Computed values

Calculations on Br2ClIK4 (Imma, #74) with r2SCAN+rVV10 yield an average QTAIM atomic volume of K of 22.2 Å^3, an average QTAIM atomic volume of I of 57.7 Å^3, an average QTAIM atomic volume of Br of 48.5 Å^3 and an average QTAIM atomic volume of Cl of 43.2 Å^3.

With r2SCAN+rVV10, we obtain for (C6H10N2)Cl2 (P-1, #2) an average partial charge on carbon by Bader partitioning of 0.08 e, an average partial charge on hydrogen by Bader partitioning of 0.34 e, an average partial charge on nitrogen by Bader partitioning of -1.19 e and an average partial charge on chlorine by Bader partitioning of -0.76 e.

Calculations on Ce8S17Ta (C2/m, #12) with DFT (r2SCAN) yield a partial DOS of Ce 5d states at E_F per eV and Ce atom of 0.037, a partial DOS of Ce 4f states at E_F per eV and Ce atom of 2.77, a partial DOS of Ta 5d states at E_F per eV and Ta atom of 0.090 and a partial DOS of S 3p states at E_F per eV and S atom of 0.058.

With DFT (r2SCAN), we obtain for InLaTe2 (R3m, #160) (+1% uniaxial strain along [11-20]) a lattice parameter c of 24.64 angstrom, a mass per unit volume of 5.509 g/cc, a ⟨d_NN⟩ of 3.278 angstrom, a minimum first-shell coordination distance d_min of Te of 3.216 angstrom, a longest Te bond length in the first coordination shell of 3.617 angstrom and a ⟨ε_⊥⟩ of -0.310 %.

Calculations on S8SiV4 (F-43m, #216) with DFT (PBEsol) (remark: without LO-TO splitting) yield a highest Γ-point phonon frequency of 470 cm-1.

Calculations on MgS6Ta3 (P6322, #182) with DFT (r2SCAN) yield a magnitude of e²qQ/h at the S site of 3.46 MHz and a highest zero-field quadrupole resonance frequency of the S nuclei of 1.97 MHz.

With DFT (r2SCAN), we obtain for Al7Ba2Mg12 (P-3, #147) an atomic volume of 24.8 Å^3/atom.

Calculations on CoRu7W2 (P3m1, #156) (+4.5% shear strain between [1-100] and [0001]) with DFT (PBEsol) yield a net spin moment of 0.04 μB/atom.